{"compound": "ThTe2", "space_group": "No. 166", "method": "HSE06+D3", "unit cell volume (hexagonal axes, 9 atoms) [Å³]": 336.5}
{"compound": "Cr2V3N3", "space_group": "I4/mmm", "method": "r2SCAN meta-GGA", "volume of the unit cell (Z = 2) [Å³]": 157.1}
{"compound": "BiYCsH", "space_group": "No. 156", "method": "GGA-PBEsol", "conventional cell volume [Å³]": 147.6, "number of formula units Z": 1}
{"compound": "Ge2InSbTe5", "space_group": "No. 8", "method": "MACE-MPA-0 (machine-learned potential)", "unit cell volume (Z = 2) [Å³]": 570.2}
{"compound": "Cs2PtF6", "space_group": "Fm-3m", "method": "DFT-LDA", "volume of the unit cell [Å³]": 640.1, "number of formula units Z": 4}
{"compound": "Nb2Ti5N7", "space_group": "No. 12", "method": "PET-OMAD-S (machine-learned potential)", "unit cell volume (Z = 2) [Å³]": 270.3}
{"compound": "InVF3", "space_group": "No. 12", "method": "GGA-PBEsol", "volume of the conventional unit cell (Z = 4) [Å³]": 359.5}
{"compound": "Sn3N4", "space_group": "No. 220", "method": "WC", "unit-cell volume (28 atoms) [Å³]": 408.3, "volume per atom [Å³]": 14.58}
{"compound": "Al3PtPd2", "space_group": "No. 123", "method": "SOGGA", "volume of the conventional unit cell [Å³]": 84.38, "number of formula units Z": 1, "volume per atom [Å³]": 14.06}
{"compound": "ZnEu2Ge2OS6", "space_group": "No. 113", "method": "LAK", "unit-cell volume [Å³]": 557.8, "number of atoms in the cell": 24}
{"compound": "ZnLa", "space_group": "No. 221", "method": "r2SCAN meta-GGA", "unit cell volume (Z = 1) [Å³]": 52.81, "volume per atom [Å³]": 26.41}
{"compound": "YSeH", "space_group": "No. 187", "method": "GGA-PBEsol", "cell volume [Å³]": 48.02, "number of formula units Z": 1, "volume per atom [Å³]": 16.01}